First-principles data

When YRu2Cd3 (#191) is calculated with PBEsol+DMFT, the largest screened d-shell local moment in the paramagnetic phase is 0.309 Bohr magnetons, the maximum instantaneous local moment of a d shell is 1.495 Bohr magnetons and the quasiparticle mass renormalization is 1.281.
When V2S3 (#167) is calculated with PBEsol+DMFT, the largest screened d-shell local moment in the paramagnetic phase is 0.819 Bohr magnetons, the maximum instantaneous local moment of a d shell is 2.009 Bohr magnetons and the quasiparticle mass renormalization is 2.042.
We ran PBEsol+DMFT on neutral antisite Co on the Se sublattice (Co_Se) in Ti6CoSe2 (#157) (supercell size: 27 atoms) and found that its largest screened d-shell local moment in the paramagnetic phase is 0.197 Bohr magnetons and its maximum instantaneous local moment of a d shell is 1.667 Bohr magnetons.
We ran PBEsol+DMFT on angelellite (Fe4As2O11) (remark: not the ground state) and found that its largest screened d-shell local moment in the paramagnetic phase is 4.725 Bohr magnetons and its maximum instantaneous local moment of a d shell is 4.750 Bohr magnetons.
When TiMn2Ga (#225) (cell parameters taken from TiRu2Ga) is calculated with PBEsol+DMFT, the largest screened d-shell local moment in the paramagnetic phase is 1.917 Bohr magnetons, the maximum instantaneous local moment of a d shell is 2.670 Bohr magnetons and the quasiparticle mass renormalization is 3.784.
When MnIrO4 (#4) (cell parameters taken from MnCoO4) is calculated with PBEsol+DMFT, the largest screened d-shell local moment in the paramagnetic phase is 2.921 Bohr magnetons and the maximum instantaneous local moment of a d shell is 3.136 Bohr magnetons.
When BaNiO3 (#186) is calculated with PBEsol+DMFT, the largest screened d-shell local moment in the paramagnetic phase is 0.032 Bohr magnetons and the maximum instantaneous local moment of a d shell is 1.181 Bohr magnetons.
We ran PBEsol+DMFT on ZrNbAs2 (#187) and found that its largest screened d-shell local moment in the paramagnetic phase is 0.147 Bohr magnetons, its maximum instantaneous local moment of a d shell is 1.768 Bohr magnetons and its quasiparticle mass renormalization is 1.091.
We ran PBEsol+DMFT on Sr2NiF6 (#164) and found that its largest screened d-shell local moment in the paramagnetic phase is 1.928 Bohr magnetons and its maximum instantaneous local moment of a d shell is 1.946 Bohr magnetons.
When neutral H in an interstitial position (H_i) in CuZrBr6 (#5) (supercell size: 32 atoms) is calculated with PBEsol+DMFT, the largest screened d-shell local moment in the paramagnetic phase is 0.002 Bohr magnetons and the maximum instantaneous local moment of a d shell is 0.129 Bohr magnetons.
When RhPtNiGa (F-43m) (+2.25% biaxial strain in the (110) plane) is calculated with PBEsol+DMFT, the largest screened d-shell local moment in the paramagnetic phase is 0.669 Bohr magnetons, the maximum instantaneous local moment of a d shell is 1.182 Bohr magnetons and the quasiparticle mass renormalization is 2.257.
We ran PBEsol+DMFT on Zr2WTi3 (#166) and found that its largest screened d-shell local moment in the paramagnetic phase is 0.209 Bohr magnetons, its maximum instantaneous local moment of a d shell is 1.635 Bohr magnetons and its quasiparticle mass renormalization is 1.108.
When a Pd5Ni(110) slab (#123) (t_film = 7.7 Å) is calculated with PBEsol+DMFT, the largest screened d-shell local moment in the paramagnetic phase is 0.861 Bohr magnetons and the maximum instantaneous local moment of a d shell is 1.063 Bohr magnetons.
We ran PBEsol+DMFT on an InNiO3(11-20) slab (#161) (t_film = 5.2 Å) and found that its largest screened d-shell local moment in the paramagnetic phase is 1.026 Bohr magnetons and its maximum instantaneous local moment of a d shell is 1.389 Bohr magnetons.
When ZrMn2 (#227) is calculated with PBEsol+DMFT, the largest screened d-shell local moment in the paramagnetic phase is 1.209 Bohr magnetons, the maximum instantaneous local moment of a d shell is 2.398 Bohr magnetons and the quasiparticle mass renormalization is 2.386.
We ran PBEsol+DMFT on CrTe (I-4m2) (remark: not the ground state) and found that its largest screened d-shell local moment in the paramagnetic phase is 4.180 Bohr magnetons and its maximum instantaneous local moment of a d shell is 4.277 Bohr magnetons.
We ran PBEsol+DMFT on rhombohedral LaFeO3 ([11-20] axis strained by +2%, remaining dimensions unchanged) and found that its largest screened d-shell local moment in the paramagnetic phase is 4.655 Bohr magnetons and its maximum instantaneous local moment of a d shell is 4.686 Bohr magnetons.
When Ti2InN (#194) is calculated with PBEsol+DMFT, the largest screened d-shell local moment in the paramagnetic phase is 0.090 Bohr magnetons, the maximum instantaneous local moment of a d shell is 1.562 Bohr magnetons and the quasiparticle mass renormalization is 1.206.
When CrRu3 (Pm-3m) is calculated with PBEsol+DMFT, the largest screened d-shell local moment in the paramagnetic phase is 0.542 Bohr magnetons, the maximum instantaneous local moment of a d shell is 2.161 Bohr magnetons and the quasiparticle mass renormalization is 1.332.
We ran PBEsol+DMFT on Mo7Pt (#123) and found that its largest screened d-shell local moment in the paramagnetic phase is 0.129 Bohr magnetons, its maximum instantaneous local moment of a d shell is 1.768 Bohr magnetons and its quasiparticle mass renormalization is 1.107.
When Sc2MnMoO6 (#146) is calculated with PBEsol+DMFT, the largest screened d-shell local moment in the paramagnetic phase is 4.771 Bohr magnetons and the maximum instantaneous local moment of a d shell is 4.795 Bohr magnetons.
When Sr2CrNbO6 (#12) (uniaxial strain ∥ [010]: +1%) is calculated with PBEsol+DMFT (remark: not the ground state), the largest screened d-shell local moment in the paramagnetic phase is 2.880 Bohr magnetons and the maximum instantaneous local moment of a d shell is 3.040 Bohr magnetons.
We ran PBEsol+DMFT on MgScTi4Co6 (#139) and found that its largest screened d-shell local moment in the paramagnetic phase is 0.402 Bohr magnetons, its maximum instantaneous local moment of a d shell is 1.617 Bohr magnetons and its quasiparticle mass renormalization is 1.561.
We ran PBEsol+DMFT on ZrVAs (#69) and found that its largest screened d-shell local moment in the paramagnetic phase is 0.210 Bohr magnetons, its maximum instantaneous local moment of a d shell is 1.819 Bohr magnetons and its quasiparticle mass renormalization is 1.186.